With PET-OMat-S (machine-learned potential), we obtain for a neutral molybdenum monovacancy in MoN4TiV2 [P3m1, trigonal] (32-atom cell, μi = μi(pure element)) an energy of formation of 2.06 eV.